KRbLaYTe$_4$ (space group P2/m) was studied in DFT (PBEsol), where its cell volume equals 296.4 Å³ and its number of atoms in the cell equals 8.

K2NpTiO6 (space group Fm-3m) was studied in DFT (r2SCAN), where its cell volume (Z = 4) equals 530.0 Å³.

Within DFT (r2SCAN), GaTi$_2$CO$_2$ (space group R$\bar{3}$m) is found to have a cell volume (hexagonal axes) of 205.2 Å³ and a number of atoms in the cell of 18.

Within DFT (r2SCAN), body-centered cubic Mo is found to have a cell volume of 31.27 Å³ and a number of atoms in the cell of 2.

PaFeSi (space group Cmcm) was studied in DFT (r2SCAN), where its cell volume (12 atoms) equals 206.4 Å³.

Within hybrid DFT (HSE06), rhombohedral perovskite LaGaO$_3$ is found to have a cell volume (hexagonal axes) of 353.2 Å³ and a number of formula units Z of 6.

MgWN$_2$ (space group P6$_3$mc) was studied in DFT (r2SCAN), where its cell volume (8 atoms) equals 85.52 Å³.

SrZrO3 (space group R3c) was studied in DFT-LDA, where its cell volume (hexagonal axes) equals 400.4 Å³ and its number of formula units Z equals 6.

Pb$_3$HgSeTe$_3$ (space group Amm2) was studied in BLYP (remark: doubtful: it relaxed to a cell whose proportions differ from the given one's by over 8%), where its cell volume equals 635.7 Å³ and its number of atoms in the cell equals 16.

Within DFT (PBEsol), Co$_2$Ag$_3$Al (space group P2/m) is found to have a cell volume of 84.37 Å³ and a number of formula units Z of 1.

Ca5Rh2Sb (space group I4/mcm) was studied in DFT (r2SCAN), where its cell volume (32 atoms) equals 861.8 Å³.

BaLaCuCmO$_5$ (space group Cmmm) was studied in DFT (r2SCAN), where its cell volume (36 atoms) equals 532.1 Å³ and its volume per atom equals 14.78 Å³.